Calculated properties

Zr2TaSi2 (P4/mbm) by PET-MAD, by thermodynamic integration → melting temperature from a universal interatomic potential 2438 K, heat of fusion by a universal potential 232.0 kJ/mol, volume change on melting (universal potential) 7.3 %
D03 Ta3W (Fm-3m) by PET-MAD, by thermodynamic integration → melting temperature from a universal interatomic potential 2463 K, heat of fusion by a universal potential 148.0 kJ/mol, volume change on melting (universal potential) 4.4 %